Computed values

Pt3ZnAl2 (space group P4/mmm)
functional: DFT (r2SCAN)
average QTAIM atomic volume of Pt: 21.8 Å3
average QTAIM atomic volume of Zn: 10.9 Å3
average QTAIM atomic volume of Al: 4.8 Å3

LaFeSb$_2$ (space group Pmma, #51)
functional: DFT (r2SCAN)
average QTAIM atomic volume of La: 23.2 Å3
average QTAIM atomic volume of Fe: 15.4 Å3
average QTAIM atomic volume of Sb: 31.9 Å3

Tm$_2$FeC$_4$ (space group Ibam, #72)
functional: DFT (r2SCAN)
average QTAIM atomic volume of Tm: 13.4 Å3
average QTAIM atomic volume of Fe: 11.0 Å3
average QTAIM atomic volume of C: 12.0 Å3

Hf$_3$Pd$_7$ (space group C2/m, #12)
functional: DFT (r2SCAN)
average QTAIM atomic volume of Hf: 12.9 Å3
average QTAIM atomic volume of Pd: 17.8 Å3

V$_2$Fe$_4$Al$_3$ (space group P$\bar{3}$m1, #164)
functional: DFT (r2SCAN)
average QTAIM atomic volume of V: 10.6 Å3
average QTAIM atomic volume of Fe: 16.2 Å3
average QTAIM atomic volume of Al: 8.4 Å3

Li$_2$AgScF$_6$ (space group R3, #146)
functional: DFT (r2SCAN)
average QTAIM atomic volume of Li: 3.1 Å3
average QTAIM atomic volume of Ag: 18.5 Å3
average QTAIM atomic volume of Sc: 8.4 Å3
average QTAIM atomic volume of F: 14.2 Å3

AcGeIrO$_6$ (space group P$\bar{3}$1c, #163)
functional: DFT (r2SCAN)
average QTAIM atomic volume of Ac: 22.6 Å3
average QTAIM atomic volume of Ge: 6.2 Å3
average QTAIM atomic volume of Ir: 11.6 Å3
average QTAIM atomic volume of O: 13.7 Å3

FePt$_5$ (space group P$\bar{6}$2m, #189)
functional: DFT (r2SCAN)
average QTAIM atomic volume of Fe: 9.8 Å3
average QTAIM atomic volume of Pt: 16.0 Å3

La$_2$YRhO$_6$ (space group P2$_1$/c, #14)
functional: DFT (r2SCAN)
average QTAIM atomic volume of La: 18.3 Å3
average QTAIM atomic volume of Y: 11.6 Å3
average QTAIM atomic volume of Rh: 11.9 Å3
average QTAIM atomic volume of O: 12.9 Å3

CaCu$_2$Si$_2$ (space group P4/nmm, #129)
functional: DFT (r2SCAN)
average QTAIM atomic volume of Ca: 12.8 Å3
average QTAIM atomic volume of Cu: 15.4 Å3
average QTAIM atomic volume of Si: 18.1 Å3

La$_6$IrPt$_3$ (space group P2$_1$/c, #14)
functional: DFT (r2SCAN)
average QTAIM atomic volume of La: 26.1 Å3
average QTAIM atomic volume of Ir: 34.1 Å3
average QTAIM atomic volume of Pt: 36.8 Å3

ScZrCu$_3$ (space group C2/m, #12)
functional: DFT (r2SCAN)
average QTAIM atomic volume of Sc: 11.4 Å3
average QTAIM atomic volume of Zr: 15.6 Å3
average QTAIM atomic volume of Cu: 17.9 Å3